First-principles data

NbTa₂Se₂S₄ (Cm, #8) was studied in r2SCAN+rVV10, where its exfoliation energy equals 21.5 meV/Å^2, its E_exf equals 71 meV atom⁻¹ and its interlayer binding energy for an energetically more favourable stacking equals 22.1 meV/Å^2.
NiPS (Pbcn) was studied in r2SCAN+rVV10, where its exfoliation energy equals 33.1 meV/Å^2, its E_exf equals 81 meV atom⁻¹, its ionization potential (IP) of the isolated layer equals 5.72 eV and its monolayer electron affinity χ equals 4.56 eV.
Within r2SCAN+rVV10, Y₆C₂N (C2/m, #12) is found to have an exfoliation energy of 120.7 meV/Å^2, an E_exf of 442 meV atom⁻¹, a single-layer electronic density of states at the Fermi energy of 0.49 per eV per atom, a monolayer work function of 3.82 eV and a monolayer total magnetic moment of 2.43 μB per formula unit.
Within r2SCAN+rVV10, C₄H₅CuN₂S₃ (P2₁/c, #14) is found to have an exfoliation energy of 18.4 meV/Å^2, an E_exf of 23 meV atom⁻¹, an ionization potential (IP) of the isolated layer of 3.83 eV, a monolayer electron affinity χ of 1.87 eV and a vertical distance between the top and bottom atoms of a layer of 10.35 Å.
HfSnBr6 (P-31c) was studied in r2SCAN+rVV10, where its exfoliation energy equals 11.0 meV/Å^2, its E_exf equals 60 meV atom⁻¹, its ionization potential (IP) of the isolated layer equals 6.62 eV and its monolayer electron affinity χ equals 3.65 eV.
Ni₂Ca₃Sr (C2/m, #12) was studied in r2SCAN+rVV10, where its exfoliation energy equals 58.8 meV/Å^2, its E_exf equals 244 meV atom⁻¹, its single-layer electronic density of states at the Fermi energy equals 0.56 per eV per atom, its monolayer work function equals 2.99 eV and its monolayer total magnetic moment equals 0.24 μB per formula unit.
AuRuF7 (P-1) was studied in r2SCAN+rVV10, where its exfoliation energy equals 12.7 meV/Å^2.
Within r2SCAN+D4, TaSe3 (P21/m) is found to have an exfoliation energy of 19.4 meV/Å^2.
Within r2SCAN+rVV10, RhGeTe₃ (R3̄, #148) is found to have an exfoliation energy of 20.0 meV/Å^2, an E_exf of 80 meV atom⁻¹ and an ionization potential (IP) of the isolated layer of 5.10 eV.
Within r2SCAN+rVV10, dibarium nitride (P3̄m1, #164) is found to have an exfoliation energy of 49.8 meV/Å^2, an E_exf of 227 meV atom⁻¹, a single-layer electronic density of states at the Fermi energy of 1.03 per eV per atom, a monolayer work function of 3.23 eV and a vertical distance between the top and bottom atoms of a layer of 3.00 Å.
YS₂H₂I (P2₁/m, #11) was studied in r2SCAN+rVV10, where its exfoliation energy equals 22.2 meV/Å^2, its E_exf equals 59 meV atom⁻¹, its ionization potential (IP) of the isolated layer equals 6.24 eV and its monolayer electron affinity χ equals 3.54 eV.
Within r2SCAN+rVV10, Bi₃Se₄ (R3̄m, #166) is found to have an exfoliation energy of 19.0 meV/Å^2, an E_exf of 44 meV atom⁻¹, a single-layer electronic density of states at the Fermi energy of 0.31 per eV per atom, a monolayer work function of 4.65 eV and a vertical distance between the top and bottom atoms of a layer of 9.99 Å.
Al₂MgSe₄ (R3̄m, #166) was studied in r2SCAN+rVV10, where its exfoliation energy equals 14.4 meV/Å^2, its E_exf equals 27 meV atom⁻¹, its ionization potential (IP) of the isolated layer equals 5.19 eV, its monolayer electron affinity χ equals 3.27 eV and its vertical distance between the top and bottom atoms of a layer equals 9.55 Å.
C₂₀H₁₂Cd₃N₁₄S₆ (P1̄, #2) was studied in r2SCAN+rVV10, where its exfoliation energy equals 14.0 meV/Å^2, its E_exf equals 35 meV atom⁻¹, its ionization potential (IP) of the isolated layer equals 6.43 eV and its monolayer electron affinity χ equals 4.06 eV.
MnLaC (P4/nmm, #129) was studied in r2SCAN+rVV10, where its exfoliation energy equals 82.9 meV/Å^2, its E_exf equals 161 meV atom⁻¹, its single-layer electronic density of states at the Fermi energy equals 0.45 per eV per atom, its monolayer work function equals 3.40 eV and its monolayer total magnetic moment equals 2.07 μB per formula unit.
AgAlP2S6 (P-31c) was studied in r2SCAN+rVV10, where its exfoliation energy equals 16.6 meV/Å^2.
Within r2SCAN+rVV10, NiZr2Se6 (C2/m) is found to have an exfoliation energy of 19.1 meV/Å^2, an E_exf of 68 meV atom⁻¹, a single-layer electronic density of states at the Fermi energy of 0.41 per eV per atom, a monolayer work function of 5.74 eV and a vertical distance between the top and bottom atoms of a layer of 3.88 Å.
Within r2SCAN+rVV10, NiCa₃ (Cmcm, #63) is found to have an exfoliation energy of 60.1 meV/Å^2, an E_exf of 282 meV atom⁻¹, a single-layer electronic density of states at the Fermi energy of 0.69 per eV per atom, a monolayer work function of 2.93 eV and a vertical distance between the top and bottom atoms of a layer of 4.17 Å.
Within r2SCAN+rVV10, CoCa (R3̄m, #166) is found to have an exfoliation energy of 52.9 meV/Å^2, an E_exf of 171 meV atom⁻¹, a single-layer electronic density of states at the Fermi energy of 0.53 per eV per atom, a monolayer work function of 2.97 eV and a monolayer total magnetic moment of 1.57 μB per formula unit.
Within r2SCAN+rVV10, GeTeSe (P1, #1) is found to have an exfoliation energy of 17.0 meV/Å^2, an E_exf of 71 meV atom⁻¹ and a vacuum potential jump across the isolated layer of 0.11 eV.
Within r2SCAN+rVV10, Pd₂CuTe₆ (P3̄1m, #162) is found to have an exfoliation energy of 49.2 meV/Å^2, an E_exf of 230 meV atom⁻¹, an interlayer binding energy for an energetically more favourable stacking of 49.5 meV/Å^2, a single-layer electronic density of states at the Fermi energy of 0.81 per eV per atom and a monolayer work function of 4.95 eV.
germanous oxide (Pbcm, #57) was studied in r2SCAN+rVV10, where its exfoliation energy equals 23.0 meV/Å^2, its E_exf equals 63 meV atom⁻¹, its ionization potential (IP) of the isolated layer equals 6.00 eV and its monolayer electron affinity χ equals 2.60 eV.
AlPd₂MgBa₂ (Ibam, #72) was studied in r2SCAN+rVV10, where its exfoliation energy equals 32.6 meV/Å^2, its E_exf equals 103 meV atom⁻¹, its single-layer electronic density of states at the Fermi energy equals 0.64 per eV per atom, its monolayer work function equals 2.27 eV and its vertical distance between the top and bottom atoms of a layer equals 5.98 Å.
Within vdW-DF3-opt2, PbSnSe2 (Amm2) is found to have an exfoliation energy of 31.5 meV/Å^2.